Calculated properties

Fe6AlSi (P4/mmm) | GGA-PBEsol | wavenumber of the lowest-lying optical phonon at the Brillouin zone centre (negative if imaginary) 162.5 cm-1